Computed values

Within GGA-PBE, GdMgPd (P-62m) is found to have a highest magnetic moment on any atom of 7.02 μ_B, a saturation magnetisation μ_0M_s of 0.00 T, an absolute spin polarisation at the Fermi level of 0.0 % and a lowest energy among non-FM spin configurations, referenced to FM of -7 meV per magnetic atom.
GdGa4 (Imma) was studied in r2SCAN meta-GGA, where its highest magnetic moment on any atom equals 7.10 μ_B, its saturation magnetisation μ_0M_s equals 0.00 T, its absolute spin polarisation at the Fermi level equals 0.0 % and its lowest energy among non-FM spin configurations, referenced to FM equals -17 meV per magnetic atom.
Within GGA-PBE, Fe3CoN (Pm-3m) is found to have a highest magnetic moment on any atom of 2.16 μ_B, a saturation magnetisation μ_0M_s of 1.93 T, an absolute spin polarisation at the Fermi level of 60 % and a lowest energy among non-FM spin configurations, referenced to FM of 52 meV per magnetic atom.
Co3Fe3O6(BO3)2 (P2_1/m) was studied in r2SCAN meta-GGA, where its highest magnetic moment on any atom equals 3.64 μ_B and its saturation magnetisation μ_0M_s equals 0.00 T.
Within GGA-PBE, Sc2TiPdPt4 (P4/mmm) is found to have a highest magnetic moment on any atom of 0.35 μ_B, a saturation magnetisation μ_0M_s of 0.00 T, an absolute spin polarisation at the Fermi level of 0.0 % and a lowest energy among non-FM spin configurations, referenced to FM of -0.8 meV per magnetic atom.
Within r2SCAN meta-GGA, Cr3BC (Cmcm) is found to have a highest magnetic moment on any atom of 0.92 μ_B and an absolute spin polarisation at the Fermi level of 0.0 %.
Sc3Fe2Si3 (Cmcm) was studied in r2SCAN meta-GGA, where its highest magnetic moment on any atom equals 1.81 μ_B, its saturation magnetisation μ_0M_s equals 0.00 T, its absolute spin polarisation at the Fermi level equals 0.0 % and its lowest energy among non-FM spin configurations, referenced to FM equals -85 meV per magnetic atom.
Pb2MnWO6 (R3) was studied in r²SCAN+U, where its highest magnetic moment on any atom equals 4.17 μ_B, its saturation magnetisation μ_0M_s equals 0.00 T and its lowest energy among non-FM spin configurations, referenced to FM equals -5 meV per magnetic atom.
Within r2SCAN meta-GGA, GdTaPt6 (Fm-3m) (remark: the magnetic order is undecided) is found to have a highest magnetic moment on any atom of 6.99 μ_B, a saturation magnetisation μ_0M_s of 0.62 T, an absolute spin polarisation at the Fermi level of 1 % and a lowest energy among non-FM spin configurations, referenced to FM of 3 meV per magnetic atom.
Within GGA-PBE, Ba2CaIrO6 (Fm-3m) is found to have a highest magnetic moment on any atom of 1.05 μ_B, a saturation magnetisation μ_0M_s of 0.00 T and a lowest energy among non-FM spin configurations, referenced to FM of -90 meV per magnetic atom.
Ti2CoNi (P4/mmm) was studied in r2SCAN meta-GGA, where its highest magnetic moment on any atom equals 1.47 μ_B, its saturation magnetisation μ_0M_s equals 0.00 T, its absolute spin polarisation at the Fermi level equals 0.0 % and its lowest energy among non-FM spin configurations, referenced to FM equals -21 meV per magnetic atom.
filled skutterudite LaFe4Sb12 was studied in r2SCAN meta-GGA, where its highest magnetic moment on any atom equals 1.13 μ_B, its saturation magnetisation μ_0M_s equals 0.00 T, its absolute spin polarisation at the Fermi level equals 0.0 % and its lowest energy among non-FM spin configurations, referenced to FM equals -16 meV per magnetic atom.
K2MnRuO4 (P2/m) was studied in r²SCAN+U (remark: the magnetic order is undecided), where its highest magnetic moment on any atom equals 4.11 μ_B, its saturation magnetisation μ_0M_s equals 0.00 T and its lowest energy among non-FM spin configurations, referenced to FM equals -107 meV per magnetic atom.
Within r2SCAN meta-GGA, Fe3AlO6 (Pna21) is found to have a highest magnetic moment on any atom of 3.73 μ_B, a saturation magnetisation μ_0M_s of 0.00 T and a lowest energy among non-FM spin configurations, referenced to FM of -310 meV per magnetic atom.
HgMnF6 (R-3) was studied in r²SCAN+rVV10, where its highest magnetic moment on any atom equals 2.43 μ_B, its saturation magnetisation μ_0M_s equals 0.34 T and its lowest energy among non-FM spin configurations, referenced to FM equals 0.0 meV per magnetic atom.
Within r2SCAN meta-GGA, Sr2Mn2BiAs3 (Pmmn) is found to have a highest magnetic moment on any atom of 3.98 μ_B, a saturation magnetisation μ_0M_s of 0.00 T and a lowest energy among non-FM spin configurations, referenced to FM of -410 meV per magnetic atom.
Within r²SCAN+U, Li3Co4O8 (R-3m) is found to have a highest magnetic moment on any atom of 1.01 μ_B, a saturation magnetisation μ_0M_s of 0.00 T and a lowest energy among non-FM spin configurations, referenced to FM of -1 meV per magnetic atom.
Within r2SCAN meta-GGA, Cs2CoO3 (C2/m) is found to have a highest magnetic moment on any atom of 2.75 μ_B, a saturation magnetisation μ_0M_s of 0.00 T and a lowest energy among non-FM spin configurations, referenced to FM of -354 meV per magnetic atom.
Within r²SCAN+rVV10, Ba4Fe2Te5I4 (I4/m) is found to have a highest magnetic moment on any atom of 3.15 μ_B, a saturation magnetisation μ_0M_s of 0.00 T and a lowest energy among non-FM spin configurations, referenced to FM of -293 meV per magnetic atom.
FeOCl2 (P1) was studied in r²SCAN+U, where its highest magnetic moment on any atom equals 3.90 μ_B, its saturation magnetisation μ_0M_s equals 0.00 T and its lowest energy among non-FM spin configurations, referenced to FM equals -103 meV per magnetic atom.
Within r2SCAN meta-GGA, Na2VO2 (P-3m1) is found to have a highest magnetic moment on any atom of 1.59 μ_B, a saturation magnetisation μ_0M_s of 0.00 T, an absolute spin polarisation at the Fermi level of 0.0 % and a lowest energy among non-FM spin configurations, referenced to FM of -24 meV per magnetic atom.
Within r²SCAN+U, Na2FeO3 (Cmc21) is found to have a highest magnetic moment on any atom of 3.13 μ_B, a saturation magnetisation μ_0M_s of 0.00 T and a lowest energy among non-FM spin configurations, referenced to FM of -101 meV per magnetic atom.
SnReF8 (Cmmm) was studied in r2SCAN meta-GGA, where its highest magnetic moment on any atom equals 1.40 μ_B, its saturation magnetisation μ_0M_s equals 0.00 T and its lowest energy among non-FM spin configurations, referenced to FM equals -1.4 meV per magnetic atom.
Within r2SCAN meta-GGA, MnTi2N2 (P4/nmm) is found to have a highest magnetic moment on any atom of 2.65 μ_B, a saturation magnetisation μ_0M_s of 0.00 T, an absolute spin polarisation at the Fermi level of 0.0 % and a lowest energy among non-FM spin configurations, referenced to FM of -127 meV per magnetic atom.